Computed values

We ran DFT-r2SCAN on cobalt chromium fluoride (CoCrF6) [R-3] and found that its unit-cell volume (hexagonal axes, Z = 3) is 275.1 Å³ and its volume per atom is 11.46 Å³.